First-principles data

At the r2SCAN level, SrPdPtH3 (I4mm) shows a total magnetic moment of 0.00 μB/formula unit.

According to r2SCAN, VCoNi6 (Amm2) has a total magnetic moment of 3.19 μB/formula unit.

According to r2SCAN, the Pt-Ni-Ag-Co compound Pt<sub>2</sub>NiAgCo<sub>8</sub> (P2/m) (remark: another spin order may be lower) has a total magnetic moment of 16.85 μB/formula unit.

According to HSE06, L12 MnNi<sub>3</sub> has a total magnetic moment of 5.84 μB/formula unit.